First-principles data

Q: What does r2SCAN give for SrIrIn2 (Cmcm)?
A: The unit cell volume (Z = 4) is 388.3 Å³ and the volume per atom is 24.27 Å³.

Q: What does PBE give for Ta2VRu3 intermetallic (Cmmm, #65)?
A: The unit-cell volume is 183.6 Å³ and the number of atoms in the cell is 12.